DFT results

HgCd3Te4 [P-43m], Te on Cd's site, in the growth that favours it most; r2SCAN+rVV10 with HSE06 band edges (remark: further charges may be stable); ΔE$_{f}$(q = +3) with the Fermi energy at the VBM 1.55 eV; ΔE$_{f}$(q = +2) with the Fermi energy at the VBM 0.93 eV; ΔE$_{f}$(q = +1) with the Fermi energy at the VBM 1.11 eV; ΔE$_{f}$(q = 0) with the Fermi energy at the VBM 1.49 eV; ΔE$_{f}$(q = -1) with the Fermi energy at the VBM 2.61 eV; ΔE$_{f}$(q = -2) with the Fermi energy at the VBM 3.69 eV
alpha-aluminum oxide, magnesium substituting for aluminum adjacent to silicon substituting for aluminum; PBE0; binding energy (positive means attraction) for Mg$_\text{Al}^{0}$ + Si$_\text{Al}^{+1}$ -> (Mg$_\text{Al}$–Si$_\text{Al}$)$^{+1}$ 0.22 eV; binding energy (positive means attraction) for Mg$_\text{Al}^{-1}$ + Si$_\text{Al}^{+1}$ -> (Mg$_\text{Al}$–Si$_\text{Al}$)$^{0}$ 0.55 eV; binding energy (positive means attraction) for Mg$_\text{Al}^{-1}$ + Si$_\text{Al}^{-1}$ -> (Mg$_\text{Al}$–Si$_\text{Al}$)$^{-2}$ -0.07 eV
ZnNi$_{9}$Ta$_{2}$ [P4/mmm, No. 123]; r2SCAN; G 108 GPa; Young modulus 278 GPa; Poisson's ratio ν 0.29; crystallographic density D$_{x}$ 11.3 g/cc; B 224 GPa; A^U 0.48
CeAu2Si2 [I4/mmm]; HSE06; magnetic moment 0.21 μB per atom
Mn$_{3}$KCs$_{2}$F$_{12}$ (111) surface [C2/c, No. 15], terminated by F (out of CsF$_{2}$) over F (out of CsF$_{2}$) and 2 F, from the bulk band edges; r2SCAN+U; surface ionisation energy 6.60 eV
Al$_{2}$Cu$_{3}$Zr [P6/mmm, No. 191]; r2SCAN; average Bader volume of Zr 16.4 Å^3; average Bader volume of Cu 18.0 Å^3; average Bader volume of Al 8.7 Å^3
Al$_{3}$GaPt$_{2}$Sc$_{2}$ [Cm, No. 8]; r2SCAN; Re ε$_{r}$ at 633 nm wavelength -2.8; optical dielectric constant (imaginary part, 633 nm) 20
open-framework silicon (Si24), +1% equibiaxial strain in (010), other strain components zero; PBEsol; wavenumber of the lowest-lying optical phonon at the Brillouin zone centre (negative if imaginary) 58.10 cm^-1
Pd2Cu2Zn7 [Imm2]; r2SCAN; Pd-4d N(E$_{F}$) per eV per Pd atom 0.14; Cu-3d N(E$_{F}$) per eV per Cu atom 0.072; Zn-3d N(E$_{F}$) per eV per Zn atom 0.006
C$_{18}$H$_{18}$Cu$_{3}$N$_{18}$Na$_{2}$O$_{6}$ [P-1, No. 2]; r2SCAN+rVV10; V$_{zz}$ at the Na nucleus -1.25 ×10²¹ V/m²; EFG asymmetry parameter η at the Na site 0.54; magnitude of C$_{Q}$(Na) 3.15 MHz; highest ν$_{NQR}$(Na) 1.65 MHz
Tl2CdSnTe4 [I-42m]; r2SCAN+rVV10; mean on-site interatomic force constant (IFC) for Tl 19 N/m; mean on-site interatomic force constant (IFC) for Cd 66 N/m; mean on-site interatomic force constant (IFC) for Sn 144 N/m; mean on-site interatomic force constant (IFC) for Te 75 N/m
Au$_{2}$P$_{7}$ [C2/m, No. 12]; r2SCAN; ΔE$_{f}$ -0.08 eV/atom
ordered BaTe$_{0.5}$Se$_{2.5}$ [Cm, No. 8]; r2SCAN+rVV10 and r2SCAN (remark: signs depend on the cell's orientation); d11 coefficient -1.5 pC/N; d12 coefficient 0.2 pC/N; d13 coefficient 1.5 pC/N; d15 coefficient 3.7 pC/N; d24 coefficient -6.5 pC/N; d26 coefficient -0.1 pC/N
I4/mmm Ba4As2O(001) on P-1 Nb2Se9(001); r2SCAN+rVV10; work of separation 0.95 J/m2; minimum atom–atom distance between film and substrate 2.43 angstrom; interfacial dipole energy -1.83 eV
SrCo4Ge6, (001) film, about 8 Å thick (on the ordered crystal's own axes), with Si for the outermost Ge; PBEsol; nearest-neighbor distance averaged over all atoms 2.348 angstrom; thickness t measured between outermost atomic centres 7.668 angstrom; separation between a replacement atom and the closest atom in the rest of the thin film 2.280 angstrom
ordered Mg$_{0.25}$Cd$_{0.75}$Br$_{2}$ [R-3m, No. 166]; r2SCAN+rVV10; electron effective mass m* 0.31 m_e